Computed values

compound, symmetry, method, cell volume V (Z = 2) [Å³]
Ge13C, I-4m2, PET-OMat-S (machine-learned potential), 615.0